Calculated properties

We ran r2SCAN meta-GGA on Rb4NaGeO3(NH)(NH2) in #2 (gap: HSE06, wavelength: 589, thickness: 500) and found that its computed Kane energy at the minimum direct band gap is 0.21 eV.
When CsGa3Se5 in P21/c is calculated with r2SCAN+rVV10, the computed Kane energy at the minimum direct band gap is 0.00 eV.